crystal & space group & method & result \\
\hline
Ti$_{2}$Co$_{2}$Pt$_{2}$ZnAl & P$\bar{4}$m2, #115 & r²SCAN & field gradient Vzz (Co) 0.39 ×10²¹ V/m²; quadrupole coupling size (Co) 3.97 MHz; highest NQR line (Co) 0.851 MHz; field gradient Vzz (Zn) 0.07 ×10²¹ V/m²; field gradient's asymmetry (Zn) 0.00 \\
Cs4CuO2 & C2/m & r2SCAN+rVV10 & field gradient Vzz (Cu) -11.4 ×10²¹ V/m²; field gradient's asymmetry (Cu) 0.06; quadrupole coupling size (Cu) 60.6 MHz; highest NQR line (Cu) 30.3 MHz; field gradient Vzz (O) 5.66 ×10²¹ V/m²; field gradient's asymmetry (O) 0.09 \\